First-principles data

zircon-type AsLuO4 by r²SCAN => electron effective mass in the ab plane 0.47 m0, effective mass of electrons along the crystallographic c axis 0.40 m0
SiSe2 [Cmc21] by r²SCAN+rVV10 => electron effective mass along a 0.17 m0, effective mass of electrons along the crystallographic c axis 0.42 m0, effective electron mass in the b direction 0.67 m0
C12H12BBrCdN8 [P4/n] by r²SCAN+rVV10 => electron effective mass in the ab plane 2.5 m0, effective mass of electrons along the crystallographic c axis 3.7 m0
RbPrSe4 [P4/nbm] by r²SCAN+rVV10 => electron effective mass in the ab plane 0.35 m0, effective mass of electrons along the crystallographic c axis 2.9 m0
H4K2Pd [I4/mmm] by r²SCAN => electron effective mass in the ab plane 0.67 m0, effective mass of electrons along the crystallographic c axis 1.8 m0
B12C2Ca [Imma] by r²SCAN => effective mass of electrons along the crystallographic c axis 0.30 m0, effective electron mass in the b direction 0.31 m0, electron effective mass along a 0.40 m0
F6LiRaV [C2] by r²SCAN+U => electron effective mass along [101] 48 m0
AuCsNpTe3 [Cmcm] by r²SCAN+rVV10 => electron effective mass along a 2.7 m0, effective mass of electrons along the crystallographic c axis 5.6 m0, effective electron mass in the b direction 11 m0